Calculated properties

EuRhAs (P6_3/mmc) by r²SCAN -> net moment 0.00 μB/formula unit
MoMn4BP (Cmc21) by GGA-PBE (remark: another spin order may be lower) -> net magnetic moment 2.3 μB per formula unit
ZnPt3O7 (Pnma) by r²SCAN -> net moment 0.00 μB/formula unit
Ag2Cu2O3 (I4_1/amd) by WC (remark: doubtful) -> total spin moment 0.00 μB/formula unit
Ba4N2Cl (R-3m) by r²SCAN+rVV10 -> magnetic moment per formula unit 0.00 μB
NaSi2P3 (Cc) by r²SCAN+rVV10 -> magnetic moment per formula unit 0.00 μB
CeBC (P212121) by r²SCAN -> net moment per formula unit 0.00 μB
AgMg2SnSe4 (I-42m) by r²SCAN+rVV10 -> total magnetic moment per formula unit 0.78 μB
Cu2InAlSe4 (I-4) by HSE -> total spin moment 0.00 μB/formula unit
Y2C electride (R-3m) by GGA-PBEsol -> net moment per formula unit 0.37 μB
Li2SiP2 (I-42d) by r²SCAN+rVV10 -> net magnetic moment 0.00 μB per formula unit
Mg4MnRh6P6 (Im-3m) by GGA-PBEsol -> net magnetic moment 0.69 μB/formula unit